First-principles data

zinc-blende AlN, +0.75% axial strain in the [111] direction by PET-OMat-S (machine-learned potential) → E_strain 0.723 meV/atom, uniaxial stress σ (positive in tension) 2.968 GPa